cubic ZnRhBa$_{2}$Se$_{6}$ (#225) by SOGGA11 (remark: doubtful) → volume of the unit cell (Z = 4) 1002 Å³, volume per atom 25.06 Å³
FrK2NbO4 (I-42m) by HSE06 → unit cell volume (Z = 2) 357.0 Å³, volume per atom 22.32 Å³
C16H13Br2ClN2O3 (P21) by r2SCAN+rVV10 → volume of the unit cell 833.2 Å³, number of formula units Z 2
orthorhombic TaZrN$_{3}$ (#62) by r2SCAN → volume of the conventional unit cell 214.6 Å³, number of atoms in the cell 20
orthorhombic AlY$_{2}$Si$_{2}$ (#71) by PET-OMAD-S (machine-learned potential) → unit cell volume (Z = 2) 198.3 Å³
hexagonal Ti$_{8}$Zr (#191) by r2SCAN → cell volume 159.9 Å³, number of formula units Z 1
scheelite-type W$_{2}$BiNaO$_{8}$ (#82) by r2SCAN → unit-cell volume 317.5 Å³, number of atoms in the cell 24
monoclinic W$_{4}$S$_{7}$Se (#8) by PBE+D3(BJ) → unit-cell volume 425.4 Å³, number of atoms in the cell 24, volume per atom 17.73 Å³
cubic TaCsCl$_{6}$ (#216) by HSE06 (remark: doubtful) → volume of the unit cell (Z = 4) 1197 Å³
Ca3SiO4Cl2 (P21/c) by r2SCAN → volume of the unit cell (Z = 4) 688.0 Å³, volume per atom 17.20 Å³
monoclinic Al$_{4}$Co$_{4}$NbTaTi$_{2}$ (#8) by PBEsol → cell volume V 326.6 Å³, number of formula units Z 2
monoclinic NbTa$_{5}$W (#8) by PET-MAD-S 1.6 (machine-learned potential) → unit cell volume 248.9 Å³, number of atoms in the cell 14